Within r2SCAN+U, Mo2Cs3F9 (P6_3/mmc, #194) is found to have a cell volume (Z = 2) of 580.2 Å³.
SnAu8Si (P-42m, #111) was studied in PET-OMat-S (machine-learned potential), where its cell volume equals 202.4 Å³, its number of formula units Z equals 1 and its volume per atom equals 20.24 Å³.
Within DFT (r2SCAN), Ga4CuRhY2 (Amm2, #38) is found to have a cell volume of 285.1 Å³, a number of atoms in the cell of 16 and a volume per atom of 17.82 Å³.
Within r2SCAN+rVV10, Lu2PI2 (P-3m1, #164) is found to have a cell volume of 142.9 Å³, a number of atoms in the cell of 5 and a volume per atom of 28.59 Å³.
K3FrBr4 (Cmmm, #65) was studied in hybrid DFT (HSE06), where its cell volume (Z = 2) equals 657.2 Å³.
Within r2SCAN+rVV10, PtNiRh10 (I4/mmm, #139) is found to have a cell volume of 324.3 Å³, a number of formula units Z of 2 and a volume per atom of 13.51 Å³.
In2Ni3 (P-3m1, #164) was studied in DFT (LDA), where its cell volume equals 74.24 Å³ and its number of atoms in the cell equals 5.
alpha-bismuth trioxide was studied in r2SCAN+rVV10, where its cell volume equals 325.2 Å³ and its number of formula units Z equals 4.
Mg4STe3 (R3m, #160) was studied in optPBE-vdW, where its cell volume (hexagonal axes, 24 atoms) equals 753.4 Å³.
Al4ScN5 (I4/m, #87) was studied in hybrid DFT (HSE06), where its cell volume equals 177.7 Å³, its number of formula units Z equals 2 and its volume per atom equals 8.886 Å³.
Within GFN1-xTB (tight binding), Ga2AlP3 (Imm2) is found to have a cell volume of 265.1 Å³ and a number of formula units Z of 2.
Within PBE+D3(BJ), AlB3N4 (P-6m2, #187) is found to have a cell volume (Z = 1) of 85.84 Å³ and a volume per atom of 10.73 Å³.